Simulation summary

PBEsol run on (100)-oriented SrMg2Zn2 surface (I4/mmm, #139), 6.6 Å film finished: density of states N(E) averaged over approximately EF ± 0.2 eV = 0.641 states/eV per atom